First-principles data

Crystal & Symmetry & Functional & Remark & Total magnetic moment [μB/formula unit] \\
\hline
tetragonal InGaSb2 & No. 122 & DFT-r2SCAN & - & 0.00 \\
hexagonal Ta3V3Si2Ge & No. 174 & DFT-PBEsol & another spin order may be lower & 1.53 \\
orthorhombic TbPd2Ge & No. 62 & DFT-r2SCAN & 4f moments left out & 0.00 \\
tetragonal PtTiSF6 & No. 122 & r2SCAN+U+rVV10 & - & 0.00 \\
monoclinic K2Mo3Se18 & No. 4 & DFT-r2SCAN & - & 0.00 \\
triclinic La4NiMnTi2O12 & No. 2 & r2SCAN+U & - & 0.00 \\
ZnAlAsTe & Pmn21 & DFT-r2SCAN & - & 0.00 \\
tetragonal Co6Zn2BN & No. 123 & DFT-PBE & another spin order may be lower & 2.90 \\
MnFe2Cl7 & P-1 & r2SCAN+rVV10 & - & 4.0 \\
YHf2TaN4 & P63/mmc & DFT-r2SCAN & - & 0.00 \\
trigonal BaZn2N2 & No. 164 & DFT-HSE06 & - & 0.00 \\
Mn8Os2SiGe & C2/m & DFT-PBEsol & doubtful: it relaxed to a cell whose proportions differ from the given one's by over 8%; another spin order may be lower & 2.08 \\
tetragonal Ba4Fe3MoO12 & No. 123 & r2SCAN+U & - & 4.0 \\
CrOF2 & Cc & r2SCAN+U+rVV10 & - & 2.0 \\
orthorhombic RuCo3Ni2 & No. 47 & DFT (LDA) & another spin order may be lower & 5.13 \\
orthorhombic NaSi(CN2)N & No. 61 & DFT-r2SCAN & - & 0.00 \\
K2Mg2Si2O7 & P-31m & DFT-r2SCAN & - & 0.00 \\
tetragonal Na3PO4 & No. 114 & DFT-r2SCAN & - & 0.00 \\
triclinic Nb3I7 & No. 2 & r2SCAN+D4 & - & 0.00 \\
tetragonal Li2CuFeO4 & No. 119 & DFT-r2SCAN & - & 0.00 \\
trigonal Li4Ba3SrAs4 & No. 164 & DFT-r2SCAN & - & 0.00 \\
Fe2SeS2 & P21/c & r2SCAN+rVV10 & - & 0.00 \\
hexagonal UPdAl & No. 189 & DFT-PBEsol & another spin order may be lower & 2.11 \\
cubic ScIrZn2 & No. 216 & DFT-PBE & - & 0.00 \\
hexagonal NaLi3Sn2 & No. 194 & DFT-r2SCAN & - & 0.00 \\
tetragonal SrZnO2 & No. 122 & DFT-PBE & - & 0.00 \\
tetragonal SrZnPF & No. 129 & DFT-r2SCAN & - & 0.00 \\
monoclinic Hg3TeSe2 & No. 9 & r2SCAN+rVV10 & - & 0.00 \\
Fe2Co2Cu5Au3 & Cm & DFT-HSE06 & another spin order may be lower & 10.42 \\
K4Eu2SnBi4 & Cm & PBE+U & another spin order may be lower & 7.00 \\
rhombohedral RaAcPt2 & No. 166 & DFT-r2SCAN & - & 0.00 \\
tetragonal YZr8Al3 & No. 123 & DFT-r2SCAN & - & 0.00 \\